Computed values

## LiYbTe2 (R-3m)
BEEF-vdW results
volume of the unit cell (hexagonal axes): 339.9 Å³
number of atoms in the cell: 12

## Li3IrH (P-6m2)
r2SCAN results
volume of the unit cell: 56.40 Å³
number of formula units Z: 1

## LiMnTiBr6 (P-1)
r2SCAN+U+rVV10 results
volume of the unit cell: 472.0 Å³
number of atoms in the cell: 18

## HfN (P6_3/mmc)
PBE results
volume of the unit cell (Z = 2): 48.97 Å³

## NaLi2BeAlS4 (C2)
r2SCANh results
volume of the unit cell: 685.4 Å³
number of atoms in the cell: 36
volume per atom: 19.04 Å³

## AgAlTiTe4 (I-4)
BEEF-vdW results
volume of the unit cell (14 atoms): 479.7 Å³
volume per atom: 34.27 Å³

## zinc-blende HgSe (F-43m)
r2SCAN results
volume of the unit cell (8 atoms): 237.5 Å³

## TaNb2Al9 (Fmmm)
r2SCAN+SOC results
volume of the unit cell: 754.3 Å³
number of atoms in the cell: 48

## ReSSe (R3m)
PBE+D3(BJ) results
volume of the unit cell (hexagonal axes): 160.5 Å³
number of atoms in the cell: 9

## CuTa2Sb3 (P-4m2)
mBEEF results
volume of the unit cell (6 atoms): 114.0 Å³

## HfCuSn (P63/mmc)
r2SCAN results
volume of the unit cell (6 atoms): 108.8 Å³

## Li2BaTe2 (I4/mmm)
PBE results
volume of the unit cell: 287.6 Å³
number of formula units Z: 2